Computed values

r2SCAN+rVV10 predicts that amorphous Ge26Se43Te31 (remark: a learned potential made the glass) has an optical relative permittivity ε_opt of 8.80 and an εs of 12.9.

r2SCAN+rVV10 gives non-crystalline Si₃₉.₃B₃.₄O₄.₆N₅₂.₇ (remark: a learned potential made the glass) an optical relative permittivity ε_opt of 3.99 and an εs of 7.93.

r2SCAN+rVV10 gives non-crystalline Al₂₀.₂Ge₁₃.₇Sr₄.₂O₆₁.₉ (remark: a learned potential made the glass) an optical relative permittivity ε_opt of 2.91 and an εs of 9.31.

r2SCAN+rVV10 gives non-crystalline Al₂₂Ba₁₀.₂Si₆.₅B₂O₅₉.₃ (remark: a learned potential made the glass) an optical relative permittivity ε_opt of 2.68 and an εs of 9.11.